Calculated properties

trigonal KMoO₂F [P3₁21, trigonal] (start: r²SCAN) was studied in G0W0 from r2SCAN, where its quasiparticle weight Z at the Fermi level by G0W0 from r2SCAN equals 0.60, its narrowing of the bands at the Fermi level by G0W0 from r2SCAN equals 6 % and its occupied bandwidth by G0W0 from r2SCAN equals 1.45 eV.